First-principles data

[r²SCAN] TiMoS3 (titanium molybdenum sulfide) in P21/m, #11: total magnetic moment per formula unit = 0.00 μB
[vdW-DF2] Cu2MoCl6 in R3 (remark: another spin order may be lower): total magnetic moment per formula unit = 2.00 μB
[r²SCAN] AcCuO2 in R-3m: total magnetic moment per formula unit = 0.00 μB
[WC] Ni12MgSi3 (nickel magnesium silicide) in P4/mmm, #123: total magnetic moment per formula unit = 0.01 μB
[WC] intermetallic Pd2Co7Sn3 in P3m1, #156 (remark: another spin order may be lower): total magnetic moment per formula unit = 9.29 μB
[HSE06] MnHgS2 (manganese mercury sulfide) in P-4m2, #115 (remark: not the ground state): total magnetic moment per formula unit = 5.00 μB
[r²SCAN] RuAs4 (ruthenium arsenide) in P21/c, #14: total magnetic moment per formula unit = 0.00 μB
[r²SCAN] orthorhombic MnCoSi in Pnma, #62: total magnetic moment per formula unit = 4.0 μB
[r2SCAN+U] CoV3O8 (cobalt vanadium oxide) in Iba2, #45: total magnetic moment per formula unit = 0.00 μB
[r2SCAN+rVV10] RbMnCu3As2 (rubidium manganese copper arsenide) in Pnma, #62 (remark: the magnetic order is undecided): total magnetic moment per formula unit = 0.00 μB
[r²SCAN] Sr2NiIrO6 in Fm-3m: total magnetic moment per formula unit = 0.00 μB
[SOGGA11] intermetallic FeCo4Ga3 in P4/mmm, #123 (remark: other calculations of this phase find no net moment): total magnetic moment per formula unit = 5.37 μB